Simulation summary

Compound & Theory & Conventional cell volume [Å³] & Number of formula units Z \\
\hline
scheelite RbReO4 & GGA-PBE & 485.1 & 4 \\